DFT results

## Sn$_{2}$Ge$_{5}$C (Pm), neutral germanium monovacancy (VGe) (site 4 of 5), 32-atom supercell, elemental reference states
DFT-HSE06 results
remark: doubtful: it includes the strain energy of another functional's geometry
formation energy: 0.7 eV

## KP$_{2}$BiSe$_{6}$ (P2$_{1}$), neutral bismuth-on-selenium antisite defect (BiSe) (site 5 of 6), 40-atom supercell, elemental reference states
PET-OMat-S+D3(BJ) (machine-learned potential) results
formation energy: 1.4 eV

## HgZn$_{2}$SSe$_{2}$ (I$\bar{4}$m2), neutral selenium-on-sulfur antisite defect (SeS), 30-atom supercell, elemental reference states
vdW-DF3-opt1 results
remark: doubtful: it includes the strain energy of another functional's geometry
formation energy: 0.4 eV

## ordered SrAg$_{2}$Sn$_{0.5}$Ge$_{1.5}$ (P$\bar{4}$m2), neutral silver monovacancy (VAg) (site 2 of 3), 30-atom supercell, elemental reference states
DFT-r2SCAN results
formation energy: 1.3 eV

## MgCdSTe (Pmm2), neutral S-on-Te antisite, 32-atom cell, from the pure elements
vdW-DF2 results
formation energy: -1.1 eV

## Pt$_{5}$AlSi (P4/mmm), neutral silicon monovacancy (VSi), 28-atom supercell, elemental reference states
PET-OMat-S (machine-learned potential) results
formation energy: 3.7 eV

## Ta2AlC MAX phase (P63/mmc), neutral H interstitial, 32-atom cell, from the pure elements
DFT (LDA) results
remark: doubtful: it includes the strain energy of another functional's geometry
formation energy: 0.0 eV

## ordered Cd$_{0.25}$Hg$_{0.5}$Zn$_{0.25}$Te (P1), neutral cadmium monovacancy (VCd), 32-atom supercell, elemental reference states
DFT-HSE06 results
remark: doubtful: it includes the strain energy of another functional's geometry
formation energy: 3.0 eV

## TaSi$_{2}$C$_{3}$ (Cm), neutral carbon-on-silicon antisite defect (CSi) (site 4 of 4), 36-atom supercell, elemental reference states
PET-OMAD-S (machine-learned potential) results
formation energy: 3.6 eV

## ordered TiPdNiIn$_{0.5}$Al$_{0.5}$ (P$\bar{4}$m2), neutral titanium monovacancy (VTi) (8-fold site), 32-atom supercell, elemental reference states
DFT-r2SCAN results
formation energy: 2.2 eV

## Y2Ni3ZnGa4 (P-4m2), neutral Ni vacancy (5-fold site), 30-atom cell, from the pure elements
SevenNet-l3i5 (machine-learned potential) results
formation energy: 0.8 eV

## CrNi2 (I4/mmm), neutral Ni-on-Cr antisite, 27-atom cell, Ni-rich
DFT-PBEsol results
formation energy: 0.2 eV

## Ti$_{3}$Te$_{4}$ (C2/m), neutral tellurium monovacancy (VTe), 4i site at (0.36, 0, 0.03), Te-rich conditions
r2SCAN+rVV10 results
formation energy: 3.5 eV

## Mo$_{3}$VS$_{4}$Te$_{4}$ (Imm2), neutral tellurium-on-molybdenum antisite defect (Te$_{Mo}$) (3-fold site), 24-atom supercell, elemental reference states
DFT (LDA) results
remark: doubtful: it includes the strain energy of another functional's geometry
formation energy: 4.2 eV

## RbYbSb (P4/nmm), neutral ytterbium monovacancy (VYb), under ytterbium-rich conditions
r2SCAN+rVV10 results
remark: may be in an excited spin state
formation energy: 1.4 eV

## TiAl$_{3}$N$_{4}$ (I4/mmm), neutral nitrogen monovacancy (VN) (next to 5 Al and 1 Ti), 40-atom supercell, elemental reference states
DFT-PBEsol results
formation energy: 4.3 eV

## CsAlTe$_{3}$ (P2$_{1}$/c), neutral interstitial argon (Ar$_{i}$), 40-atom supercell, elemental reference states
DFT-HSE06 results
remark: doubtful: it includes the strain energy of another functional's geometry
formation energy: 0.8 eV

## MgPb$_{2}$Se$_{3}$ (P$\bar{3}$m1), neutral selenium monovacancy (VSe) (site 3 of 4), 48-atom supercell, elemental reference states
DFT-HSE06 results
remark: doubtful: it includes the strain energy of another functional's geometry
formation energy: 2.3 eV

## Ag2GaAlO4 (I-4), neutral Ag vacancy (site 2 of 2), 32-atom cell, from the pure elements
DFT-HSE06 results
remark: doubtful: it includes the strain energy of another functional's geometry
formation energy: 1.8 eV

## TlAgMgCdSe$_{4}$ (P$\bar{4}$2c), neutral silver monovacancy (VAg), under silver-rich conditions
DFT-r2SCAN results
formation energy: 1.2 eV

## YGa$_{6}$Al (P4/mmm), neutral interstitial carbon (C$_{i}$), 64-atom supercell, elemental reference states
r2SCAN+SOC results
remark: doubtful: it includes the strain energy of another functional's geometry
formation energy: 1.5 eV

## Ba$_{2}$NiCuP$_{2}$ (P$\bar{6}$m2), neutral phosphorus monovacancy (VP), under P-rich growth conditions, lattice site 1d (1/3, 2/3, 0.5)
DFT-r2SCAN results
formation energy: 2.9 eV

## Ag3SbF12 (P-1), neutral F interstitial, 32-atom cell, from the pure elements
r2SCAN+D3(BJ) results
formation energy: -0.1 eV

## Sr4Zn3Ga (Pmm2), neutral Ga interstitial, 32-atom cell, from the pure elements
MS1 results
remark: doubtful: it includes the strain energy of another functional's geometry
formation energy: 0.2 eV

## Ba$_{2}$SrAg (R3m), neutral interstitial hydrogen (H$_{i}$), 28-atom supercell, elemental reference states
DFT-r2SCAN results
formation energy: -1.0 eV

## Mo$_{2}$VSe$_{2}$Te$_{4}$ (P3m1), neutral selenium-on-tellurium antisite defect (Se$_{Te}$) (site 1 of 4), 36-atom supercell, elemental reference states
DFT-r2SCAN results
remark: doubtful: it includes the strain energy of another functional's geometry
formation energy: -0.7 eV

## Zr$_{4}$C$_{2}$SbAs (P$\bar{6}$m2), neutral zirconium monovacancy (VZr) (site 2 of 2), 32-atom supercell, elemental reference states
DFT-r2SCAN results
formation energy: 4.1 eV

## In(TeO3)F (P21/c), neutral O vacancy, site 4e at 0.27 0.57 0.36, O-rich
r2SCAN+rVV10 results
formation energy: 3.6 eV

## ordered Sn$_{0.5}$Ge$_{0.5}$S$_{0.125}$Se$_{0.875}$ (Pm), neutral sulfur-on-selenium antisite defect (SSe) (site 5 of 5), 32-atom supercell, elemental reference states
rVV10 results
formation energy: -0.3 eV

## Sr2Ti2Sb2OF2 (I4/mmm), neutral Sr vacancy, Sr-rich
DFT-r2SCAN results
formation energy: 4.2 eV

## InTi$_{4}$N$_{3}$ (P6$_{3}$/mmc), neutral nitrogen monovacancy (VN), 2a site (0, 0, 0), N-rich conditions
DFT-r2SCAN results
formation energy: 3.4 eV